DFT results

r²SCAN+rVV10 run on F-43m BeTe(110) on P63mc InN(11-20) finished: work of separation = 1.28 J/m^2, smallest cross-interface atomic separation = 1.55 Å, interface dipole potential step ΔV = -0.02 eV
r²SCAN+rVV10 run on P6/mmm ThNi2(10-10) on R-3m RbNdSe2(10-11) (remark: this method failed a lab check: work of separation) finished: work of separation = 1.26 J/m^2
r²SCAN+rVV10 run on TiSi₂(010) (Cmcm) on an AlInP₂(001) [zincblende (100)] substrate (remark: this method failed a lab check: work of separation) finished: work of separation = 1.81 J/m^2
r²SCAN+rVV10 run on Ti₂AlC(0001) on a CaZn₂P₂(0001) substrate (remark: this method failed a lab check: work of separation) finished: work of separation = 2.77 J/m^2
r²SCAN+rVV10 run on Pt₂Si(100) on a hexagonal CuAlO₂(101̄0) substrate (remark: this method failed a lab check: work of separation) finished: work of separation = 1.18 J/m^2
r²SCAN+rVV10 run on Ti₃AlN(110) on a rhombohedral BaTiO₃(112̄0) substrate (remark: this method failed a lab check: work of separation) finished: work of separation = 2.91 J/m^2
r²SCAN+rVV10 run on RbN₃(100) on a CuGaS₂(101) substrate finished: work of separation = 0.496 J/m^2, smallest cross-interface atomic separation = 2.04 Å, interface dipole potential step ΔV = -1.83 eV
r²SCAN+rVV10 run on hexagonal C(0001) on an ErSb(100) substrate finished: work of separation = 0.31 J/m^2, smallest cross-interface atomic separation = 3.94 Å, Φ(C) − Φ(ErSb) = 0.28 eV
r²SCAN+rVV10 run on W(110) on top of B-terminated Mo₂B(001) (CuAl2 type) finished: work of separation = 5.64 J/m^2, effective work of adhesion min(W_sep, 2γ_metal) = 5.64 J/m^2, wetting angle θ = 64 deg, equilibrium interfacial distance d_0 = 1.50 Å
r²SCAN+rVV10 run on Pd(001) on top of LaGaO₃(100) (orthorhombic perovskite type) (remark: this method failed a lab check: a work of adhesion's change between two substrates) finished: work of separation = 1.51 J/m^2, effective work of adhesion min(W_sep, 2γ_metal) = 1.51 J/m^2, wetting angle θ = 106 deg
r²SCAN+rVV10 run on Pd₂Si(112̄1) on a CuGaTe₂(110) substrate (remark: this method failed a lab check: work of separation) finished: work of separation = 1.14 J/m^2
r²SCAN+rVV10 run on MoP₂(010) on a Tl₂PtCl₆(100) substrate (remark: this method failed a lab check: work of separation) finished: work of separation = 0.21 J/m^2
r²SCAN+rVV10 run on MnPd(101) on a Mg(0001) substrate finished: work of separation = 2.22 J/m^2, smallest cross-interface atomic separation = 2.57 Å, Φ(MnPd) − Φ(Mg) = 0.940 eV
r²SCAN+rVV10 run on I-42d CuInTe2(110) on R-3m RbPrSe2(10-14) finished: work of separation = 0.44 J/m^2, smallest cross-interface atomic separation = 2.46 Å, interface dipole potential step ΔV = 1.27 eV
r²SCAN+rVV10 run on Al(001) on top of VB(111) (CrB type) finished: work of separation = 3.32 J/m^2, effective work of adhesion min(W_sep, 2γ_metal) = 2.39 J/m^2, wetting angle θ = 0 deg, equilibrium interfacial distance d_0 = 1.65 Å
r²SCAN+rVV10 run on C2/c Nb2O5(100) on P21/m TiS3(001) finished: work of separation = 0.38 J/m^2, smallest cross-interface atomic separation = 3.01 Å, interface dipole potential step ΔV = 0.59 eV
r²SCAN+rVV10 run on IrO₂(100) on a RhTe(101̄0) substrate finished: work of separation = 1.54 J/m^2, smallest cross-interface atomic separation = 2.04 Å, Φ(IrO₂) − Φ(RhTe) = 1.54 eV
r²SCAN+rVV10 run on Al(100) on a Zn₂SnO₄(001) [spinel (100)] substrate (remark: this method failed a lab check: work of separation) finished: work of separation = 2.39 J/m^2
r²SCAN+rVV10 run on Cr(110) on top of MgO(001) (rock salt type) (remark: this method failed a lab check: a work of adhesion's change between two substrates) finished: work of separation = 0.90 J/m^2, effective work of adhesion min(W_sep, 2γ_metal) = 0.90 J/m^2, wetting angle θ = 136 deg
r²SCAN+rVV10 run on ZrB₁₂(100) on a Ni₃S₂(213̄1) substrate finished: work of separation = 2.05 J/m^2, smallest cross-interface atomic separation = 1.91 Å, Φ(ZrB₁₂) − Φ(Ni₃S₂) = -1.15 eV
r²SCAN+rVV10 run on RbSmO₂(0001) on a NaBr(100) substrate finished: work of separation = 0.12 J/m^2, smallest cross-interface atomic separation = 3.82 Å, interface dipole potential step ΔV = -0.27 eV
r²SCAN+rVV10 run on GdAlO₃(001) on an AlInAs₂(100) [zincblende (110)] substrate, lattice match 2 finished: work of separation = 1.28 J/m^2, smallest cross-interface atomic separation = 1.76 Å, interface dipole potential step ΔV = -0.706 eV
r²SCAN+rVV10 run on Fm-3m Al(110) on Pnma Nd2S3(101), fit 3 (remark: this method failed a lab check: work of separation) finished: work of separation = 0.956 J/m^2
r²SCAN+rVV10 run on WN(101̄0) on a CaB₂O₄(001) substrate (remark: this method failed a lab check: work of separation) finished: work of separation = 0.69 J/m^2
r²SCAN+rVV10 run on Pnma Sr2Si(100) on Pnma YCrO3(110) finished: work of separation = 2.10 J/m^2, smallest cross-interface atomic separation = 2.29 Å, interface dipole potential step ΔV = -0.745 eV
r²SCAN+rVV10 run on Im-3m Li(100) on Pnma Cr3C(011) finished: work of separation = 2.57 J/m^2, smallest cross-interface atomic separation = 2.03 Å, Φ(Li) − Φ(Cr₃C) = -1.70 eV
r²SCAN+rVV10 run on Pbca PdSe2(001) on Fm-3m LaN(100) finished: work of separation = 0.74 J/m^2, smallest cross-interface atomic separation = 3.13 Å, interface dipole potential step ΔV = 1.80 eV
r²SCAN+rVV10 run on MgAg(100) on a ZnP₂(001) substrate (remark: this method failed a lab check: work of separation) finished: work of separation = 1.11 J/m^2
r²SCAN+rVV10 run on Ho₂O₃(110) on a cubic GeTe(110) substrate finished: work of separation = 0.81 J/m^2, smallest cross-interface atomic separation = 1.87 Å, interface dipole potential step ΔV = -1.58 eV
r²SCAN+rVV10 run on P-6m2 MoP(10-10) on Fm-3m Rh(111) finished: work of separation = 4.64 J/m^2, smallest cross-interface atomic separation = 2.24 Å, Φ(MoP) − Φ(Rh) = 0.220 eV
r²SCAN+rVV10 run on LaBi(100) on a tetragonal HfO₂(001) substrate (remark: this method failed a lab check: work of separation) finished: work of separation = 0.81 J/m^2
r²SCAN+rVV10 run on NbP(101) on a K₂SnCl₆(111) substrate, lattice match 3 (remark: this method failed a lab check: work of separation) finished: work of separation = 1.60 J/m^2